Computed values

compound & symmetry & functional & unit cell volume [Å³] & number of formula units Z \\
\hline
Ni4Pd4Si3Ge & I4mm & HISS & 300.5 & 2 \\